We ran a learned potential, harmonic, on a structure that the potential relaxed and DFT didn't on Ca3As2F4 [C2221] and found that its ratio of the lowest phonon gap's upper edge to its lower (1 if there is no gap) by a learned potential is 1, its zero-point energy by a learned potential is 41.2 meV per atom and its vibrational entropy at 298 K by a learned potential is 245.7 J/(mol K).
We ran r²SCAN on ScZr2Rh [I4/mmm] and found that its energy above hull is 96 meV/atom, its cohesive energy is 5.65 eV/atom, its states at Fermi level is 1.17 per eV per atom, its unenhanced Sommerfeld coefficient is 11.00 mJ/(mol K²) and its density is 6.80 g/cm³.
We ran PBEsol+DMFT on HfTiMoPt [P4mm] and found that its electronic heat capacity coefficient γ is 6.800 mJ/(mol K²).
We ran r²SCAN+rVV10 on C3H5AgOS2 [P21/c] and found that its isochoric heat capacity (50 K) is 42 J/(mol K), its isochoric heat capacity (100 K) is 79 J/(mol K), its isochoric heat capacity (200 K) is 118 J/(mol K), its isochoric heat capacity (298 K) is 143 J/(mol K), its isochoric heat capacity (600 K) is 202 J/(mol K) and its isochoric heat capacity (1000 K) is 241 J/(mol K).
We ran r²SCAN+rVV10 on La2GeP [Cmcm] and found that its energy above hull is 6 meV/atom, its cohesive energy is 5.40 eV/atom, its states at Fermi level is 0.39 per eV per atom, its unenhanced Sommerfeld coefficient is 3.72 mJ/(mol K²) and its density is 5.76 g/cm³.
We ran PBEsol+DMFT on VRh [Cmmm] and found that its electronic heat capacity coefficient γ is 5.994 mJ/(mol K²).
We ran r²SCAN on NbPd [P4/mmm] and found that its energy above hull is 36 meV/atom, its cohesive energy is 5.57 eV/atom, its states at Fermi level is 0.79 per eV per atom, its unenhanced Sommerfeld coefficient is 3.74 mJ/(mol K²) and its density is 10.28 g/cm³.
When InSbS3 [P21/m] is calculated with a learned potential, harmonic, on a structure that the potential relaxed and DFT didn't, the ratio of the lowest phonon gap's upper edge to its lower (1 if there is no gap) by a learned potential is 1, the zero-point energy by a learned potential is 31.9 meV per atom and the vibrational entropy at 298 K by a learned potential is 176.0 J/(mol K).
When Ba3PtZn2 [Pnma] is calculated with r²SCAN, harmonic, the ratio of the lowest phonon gap's upper edge to its lower (1 if there is no gap) by r2SCAN is 1.07, the zero-point energy by r2SCAN is 14.1 meV per atom and the vibrational entropy at 298 K by r2SCAN is 316.8 J/(mol K).
We ran PBEsol+DMFT at 600 K with a fixed double counting on YCo3Ni2 [P6/mmm] and found that its magnetic ions' share of the states at the poorer edge of the gap by DMFT, taken as 0 if there is no gap or a wide band sets it is 0.00 % and its electronic heat capacity coefficient by DMFT is 79.2 mJ/(mol K²).
We ran PBEsol+DMFT on a (100) film of Ru4Ir4Co (thickness t ≈ 8 Å (ordered-cell indices), Pt substitution at the outermost Ir sites) and found that its electronic heat capacity coefficient γ is 39.555 mJ/(mol K²).
When Ti3AlN [R-3m] is calculated with PBEsol+DMFT, the electronic heat capacity coefficient γ is 12.125 mJ/(mol K²).
We ran r²SCAN+U+rVV10 on O1-CoO2 [P-3m1] and found that its vibrational entropy (50 K) is 1.8 J/(mol K), its vibrational entropy (100 K) is 6.9 J/(mol K), its vibrational entropy (200 K) is 22.2 J/(mol K), its vibrational entropy (298 K) is 39.0 J/(mol K), its vibrational entropy (600 K) is 80.7 J/(mol K) and its vibrational entropy (1000 K) is 116.4 J/(mol K).
We ran PBEsol+DMFT on TiCo5As [P4/mmm] and found that its electronic heat capacity coefficient γ is 36.918 mJ/(mol K²).
We ran r²SCAN on CaYZn2Al2 [P-3m1] and found that its energy above hull is 24 meV/atom, its cohesive energy is 3.15 eV/atom, its states at Fermi level is 0.40 per eV per atom, its unenhanced Sommerfeld coefficient is 5.70 mJ/(mol K²) and its density is 4.04 g/cm³.
We ran r²SCAN on BaRh12Si6 [R-3m] and found that its energy above hull is 0.0 meV/atom, its cohesive energy is 5.79 eV/atom, its states at Fermi level is 0.51 per eV per atom, its unenhanced Sommerfeld coefficient is 22.8 mJ/(mol K²) and its density is 8.75 g/cm³.
When Y5Hf3N8 [R-3m] is calculated with r²SCAN, harmonic, the vibrational entropy at 298 K by r2SCAN is 331 J/(mol K), the highest phonon at Γ without the LO shift by r2SCAN is 613 cm⁻¹, the most imaginary phonon (negative, or 0 if there is none) by r2SCAN is 0 cm⁻¹, the lowest optical phonon at Γ (negative if imaginary) by r2SCAN is 114 cm⁻¹, the mean phonon frequency by r2SCAN is 315 cm⁻¹ and the zero-point energy by r2SCAN is 58.6 meV per atom.
When Zr6TiIn5 [P2/m] is calculated with r²SCAN, the energy above hull is 17 meV/atom, the cohesive energy is 4.60 eV/atom, the states at Fermi level is 0.71 per eV per atom, the unenhanced Sommerfeld coefficient is 20.0 mJ/(mol K²) and the density is 7.42 g/cm³.
When Pd3B2 [Pmn21] is calculated with PET-MAD, harmonic, on a structure that the potential relaxed and DFT didn't, the ratio of the lowest phonon gap's upper edge to its lower (1 if there is no gap) by a learned potential is 1.01, the zero-point energy by a learned potential is 54.1 meV per atom and the vibrational entropy at 298 K by a learned potential is 135.5 J/(mol K).
We ran r²SCAN on SmMgGa [P-62m] and found that its energy above hull is 0.0 meV/atom, its states at Fermi level is 0.11 per eV per atom, its unenhanced Sommerfeld coefficient is 0.75 mJ/(mol K²) and its density is 5.77 g/cm³.
We ran r²SCAN on MnNiRuZn [P4mm] and found that its energy above hull is 47 meV/atom, its cohesive energy is 4.07 eV/atom, its states at Fermi level is 0.64 per eV per atom, its unenhanced Sommerfeld coefficient is 6.00 mJ/(mol K²) and its density is 9.22 g/cm³.
We ran r²SCAN on LuWN3 [P21/m] and found that its lowest optical phonon at the zone centre (negative if imaginary) is 81.95 cm⁻¹, its mean linear thermal expansion coefficient at 300 K is 7.735 10⁻⁶/K, its mean Grüneisen parameter at 300 K is 0.713, its heat capacity at constant pressure at 300 K is 91.75 J/(mol K) and its entropy at 298.15 K is 103.75 J/(mol K).
When Y2ScZn3 [P4/mmm] is calculated with r²SCAN, the energy above hull is 9 meV/atom, the cohesive energy is 3.16 eV/atom, the states at Fermi level is 0.89 per eV per atom, the unenhanced Sommerfeld coefficient is 12.54 mJ/(mol K²) and the density is 5.47 g/cm³.
We ran r²SCAN on L10 FeNi [P4/mmm] and found that its vibrational entropy (50 K) is 2.8 J/(mol K), its vibrational entropy (100 K) is 13.8 J/(mol K), its vibrational entropy (200 K) is 37.4 J/(mol K), its vibrational entropy (298 K) is 54.8 J/(mol K), its vibrational entropy (600 K) is 88.2 J/(mol K) and its vibrational entropy (1000 K) is 113.2 J/(mol K).